Simulation summary

compound  space group  method  result
PtTeCl2  #2  rVV10  unit-cell volume 199.5 Å³; number of formula units Z 2
MnP-type NiGe  -  PET-OMat-S (machine-learned potential)  unit-cell volume (Z = 4) 109.1 Å³
YZr3N4  #221  r²SCAN  unit-cell volume (Z = 1) 100.7 Å³
Sr2Nb2O7  #12  r²SCAN-L  unit-cell volume 393.0 Å³; number of formula units Z 2